Calculated properties

r2SCAN+U gives Li$_{2}$ZnCoF$_{6}$ (R3, #146) a hole eff. mass (ab plane) of 25 m_0 and a c-axis hole mass m$_{h}$,c of 22 m_0.